Computed values

Calculations on SrHF (Pnma, no. 62) with optB86b-vdW yield a net spin moment of 0.00 μB per atom.
With PBE, we obtain for Pu3B2 (Amm2, no. 38) a net spin moment of 0.00 μB per atom.
Calculations on TlPbBi (P63mc) with r2SCAN+rVV10 yield a net spin moment of 0.00 μB per atom.
With r2SCAN, we obtain for PdIn2Te3 (P-3m1) a net spin moment of 0.00 μB per atom.
With r2SCAN, we obtain for tetragonal CoSe a net spin moment of 0.00 μB per atom.
With r2SCAN+rVV10, we obtain for NaSrSn (P63/mmc) a net spin moment of 0.00 μB per atom.
With r2SCAN, we obtain for BaCuSi2As3 (P-62m, no. 189) a net spin moment of 0.00 μB per atom.
With r2SCAN, we obtain for LaCeRu4 (F-43m, no. 216) a net spin moment of 0.00 μB per atom.
Calculations on NaCa2AgSb2 (P2_1/m, no. 11) with HSE06 yield a net spin moment of 0.00 μB per atom.
Calculations on Heusler Rh2MnGe with r2SCAN+rVV10 yield a net spin moment of 1.25 μB per atom. When it is measured, the saturation moment per atom is 1.07 μB (L21, spontaneous magnetisation at 4.2 or 5 K).
With r2SCAN, we obtain for Li3Mg3Al2Si (P-62m) a net spin moment of 0.00 μB per atom.
Calculations on Th3Ru (Pnma, no. 62) with r2SCAN yield a net spin moment of 0.00 μB per atom.
Calculations on LuPb3 (I4/mmm, no. 139) with r2SCAN yield a net spin moment of 0.00 μB per atom.
With r2SCAN, we obtain for HgInAlTe4 (I-4, no. 82) a net spin moment of 0.00 μB per atom.
Calculations on ilmenite TiFeO3 (R-3, no. 148) with LDA yield a net spin moment of 0.80 μB per atom.
Calculations on BaPd5H6 (P3m1, no. 156) with r2SCAN yield a net spin moment of 0.00 μB per atom.
Calculations on CrBO3 (R-3c, no. 167) with r2SCAN+rVV10 yield a net spin moment of 0.00 μB per atom.
Calculations on CaMn3O6 (R3, no. 146) with r2SCAN+U yield a net spin moment of 0.50 μB per atom.
With r2SCAN, we obtain for Ni2Be3 (I4/mmm) a net spin moment of 0.00 μB per atom.
Calculations on CsAgTe (P4/nmm) with r2SCAN+rVV10 yield a net spin moment of 0.00 μB per atom.
Calculations on Ti4C3O (Pm-3m, no. 221) with r2SCAN yield a net spin moment of 0.00 μB per atom.
With r2SCAN+rVV10, we obtain for HgO (Pbcm, no. 57) a net spin moment of 0.00 μB per atom.
With r2SCAN, we obtain for MnFeAs2 (C2/m, no. 12) a net spin moment of 1.43 μB per atom.
With r2SCAN, we obtain for δ-ZrH2 (Fm-3m) a net spin moment of 0.00 μB per atom.